Compound, Symmetry, Case, Theory, Median free path (heat carriers) [nm], Median speed (heat carriers) [km/s], Median lifetime (heat carriers) [ps]
barium lutetium oxide (Ba₂Lu₂O₅), Ima2, absolute temperature 600 K, r2SCAN, 20, 2.3, 7.3